Ag4CuIn5 in P3m1
functional: DFT (r2SCAN)
formation energy: 0.07 eV per atom

Ba3Sc2F12 in P4/mbm
functional: DFT (r2SCAN)
lattice thermal conductivity along a at 300 K by the Boltzmann equation in r2SCAN: 1.80 W/(m K)
lattice thermal conductivity along b at 300 K by the Boltzmann equation in r2SCAN: 1.80 W/(m K)
lattice thermal conductivity along c at 300 K by the Boltzmann equation in r2SCAN: 2.05 W/(m K)
free path beyond which half of the heat is carried at 300 K by the Boltzmann equation in r2SCAN: 13.6 nm
mean lattice thermal conductivity with one isotope of each element at 300 K by the Boltzmann equation in r2SCAN: 1.89 W/(m K)
share of the heat-carrying phonons' scattering that is by four-phonon collisions at 300 K by the Boltzmann equation in r2SCAN: 8.0 %

Li4Ca3Mn2N6 in C2/m, no. 12
functional: DFT (r2SCAN)
volume: 11.4 Å³ per atom

Cs2PtNpO6 in I4/mmm
functional: DFT (r2SCAN)
net magnetic moment: 0.00 μB per atom

NaSrMg2F7 in Imma, no. 74
functional: DFT (r2SCAN)
distance to the next valence band: 0.00 eV

ZnSO3 in Pnma
functional: DFT (r2SCAN)
lattice thermal conductivity in its best direction at 300 K by the Boltzmann equation in r2SCAN: 1.95 W/(m K)

Li7CuSi2 in Pnma
functional: DFT (r2SCAN)
remark: metallic, and in good metals electrons carry most of the heat
bulk over shear modulus: 1.70
longitudinal sound speed: 6.03 km/s
transverse sound speed: 3.46 km/s
mean sound speed: 3.84 km/s
Debye temperature: 464 K
minimum lattice thermal conductivity: 1.2 W/(m K)

Cs2CaNb6Cl18 in R-3, no. 148
functional: r2SCAN+rVV10
field gradient Vzz (Cs): 2.44 ×10²¹ V/m²
field gradient's asymmetry (Cs): 0.00
quadrupole coupling size (Cs): 0.203 MHz
highest NQR line (Cs): 0.043 MHz
field gradient Vzz (Ca): -0.35 ×10²¹ V/m²
field gradient's asymmetry (Ca): 0.00

CaB4S7 in Pmn21, no. 31, chlorine-on-sulfur substitution, site 4b at 0.12 0.33 0.47
functional: hybrid DFT (HSE06)
transition level above valence band (+1/0): 2.75 eV
transition level below conduction band (+1/0): 1.02 eV
transition level above valence band (0/-1): 2.96 eV
transition level below conduction band (0/-1): 0.81 eV

CsCNSe in Pnma, (010) surface, 9.5 Å film
functional: HSE12
surface ionization energy: 5.87 eV

AcCuTh2N4 in Cmcm
functional: hybrid DFT (HSE06)
computed band gap: 1.78 eV

Sc2BrCl3 in C2/m, no. 12
functional: hybrid DFT (HSE06)
computed layer band gap: 0.91 eV

MnPd3 in P63/mmc, no. 194, neutral manganese vacancy, 24-atom cell
functional: PBEsol+DMFT
largest lasting moment of a d shell in the paramagnet: 4.149 μB
largest instantaneous moment of a d shell: 4.223 μB

WC-type MoP(10-10) contact on cubic La2O3(110)
functional: r2SCAN+rVV10 with HSE06 band edges
remark: this method failed a lab check: a barrier's change between two metals on one substrate
electron barrier: 2.08 eV
hole barrier: 2.83 eV

YMg2Au4Sn in R-3m, no. 166
functional: DFT (r2SCAN)
interband ε2 (0.5 eV): 52
interband ε2 (0.75 eV): 45
interband ε2 (1 eV): 46
interband ε2 (1.25 eV): 39
interband ε2 (1.5 eV): 23
interband ε2 (2 eV): 21

Y3Ag4Sn4 in Immm, no. 71
functional: DFT (r2SCAN)
reflectance (450 nm): 50 %
reflectance (550 nm): 49 %
reflectance (633 nm): 49 %
reflectance (650 nm): 49 %